DFT results

[r2SCAN] Li5Cd4Al2VS12 (P-4): volume of the unit cell = 523.0 Å³, number of formula units Z = 1
[r2SCAN+SOC] Ta2Al3Sn (Fmmm): unit-cell volume = 520.3 Å³, number of atoms in the cell = 24, volume per atom = 21.68 Å³
[r2SCAN] Si3B4 (P-1): cell volume V (42 atoms) = 533.8 Å³, volume per atom = 12.71 Å³
[PBE] Zn3STe2 (P3m1): unit cell volume = 159.6 Å³, number of atoms in the cell = 6
[PBEsol] yttrium oxide (Y2O3) (R-3c): cell volume (hexagonal axes) = 428.2 Å³, number of atoms in the cell = 30
[PET-MAD-S 1.6 (machine-learned potential)] Pb4Se3Te (P4/mmm): unit cell volume (8 atoms) = 248.5 Å³
[PBEsol] Ti3Ru2 (P4/mmm): unit cell volume = 145.8 Å³, number of formula units Z = 2
[r2SCAN+U] Cr2Te4O11 (P2_1/c): unit-cell volume (34 atoms) = 514.8 Å³, volume per atom = 15.14 Å³
[r2SCAN+D3(BJ)] Lu2PbBr2 (R-3m): unit-cell volume (hexagonal axes, 15 atoms) = 448.0 Å³
[PBEsol] LiAl(CN2)2 (C2/m): cell volume V (Z = 2) = 155.8 Å³
[r2SCAN+D3(BJ)-ATM] SrRh2Zn2 (I4/mmm): unit cell volume = 187.1 Å³, number of formula units Z = 2
[r2SCAN] Ti3Fe2Ag (P4/mmm): unit cell volume = 88.20 Å³, number of atoms in the cell = 6
[mBEEF] Zr4AlC2Sb (P-6m2): cell volume V = 139.3 Å³, number of atoms in the cell = 8, volume per atom = 17.41 Å³
[r2SCAN] Hf2Rh2In (P4/mbm): cell volume = 183.5 Å³, number of formula units Z = 2, volume per atom = 18.35 Å³
[r2SCAN] La2MgZn16 (R3m): unit-cell volume (hexagonal axes, Z = 3) = 944.5 Å³
[PBEsol] Sn4GeSe5 (R-3m): unit-cell volume (hexagonal axes) = 759.0 Å³, number of formula units Z = 3
[r2SCAN+rVV10] Ba2Rh3Pd (R-3m): unit cell volume (hexagonal axes) = 363.6 Å³, number of formula units Z = 3
[PET-OMat-S (machine-learned potential)] LaRhGe3 (I4mm): volume of the conventional unit cell (Z = 2) = 202.7 Å³
[Stillinger-Weber (force field)] HgZnTe2 (R3m): volume of the unit cell (hexagonal axes) = 370.6 Å³, number of formula units Z = 3
[r2SCAN+rVV10] monoclinic silver telluride: cell volume V = 270.7 Å³, number of formula units Z = 4
[PBEsol] zinc metastannate (ZnSnO3) (Pca2_1): unit cell volume (Z = 4) = 222.4 Å³, volume per atom = 11.12 Å³
[SCAN] Pb6ZrO8 (P2_1/c): unit cell volume (30 atoms) = 584.7 Å³, volume per atom = 19.49 Å³
[rev-vdW-DF2] Rb2KI2 (P3m1): unit cell volume (Z = 2) = 553.9 Å³
[PBEsol] Co2Au6Ni (Fmmm): unit cell volume (Z = 4) = 537.5 Å³, volume per atom = 14.93 Å³
[rVV10] C6H18Si2Po (C2/c): unit-cell volume = 1177 Å³, number of formula units Z = 4, volume per atom = 10.90 Å³
[r2SCAN] CdSnTeO6 (P312): conventional cell volume (Z = 1) = 116.2 Å³
[LDA] Zn3Pb5O8 (P4mm): volume of the conventional unit cell (16 atoms) = 273.6 Å³
[PBEsol] Rb2SnSeTe (P2_1/m): conventional cell volume = 413.3 Å³, number of formula units Z = 2
[PBEsol] TiMoRu3Ni3 (P4mm): unit cell volume = 101.4 Å³, number of atoms in the cell = 8
[PET-OMat-S (machine-learned potential)] MgCoFe2B (P4/mmm): unit cell volume = 58.52 Å³, number of atoms in the cell = 5
[SevenNet-l3i5 (machine-learned potential)] Ba2ZrSnO6 (P4/mmm): unit cell volume (Z = 1) = 150.4 Å³, volume per atom = 15.04 Å³
[r2SCAN+rVV10] Ca5In2Sb6 (Pbam): unit cell volume (26 atoms) = 785.2 Å³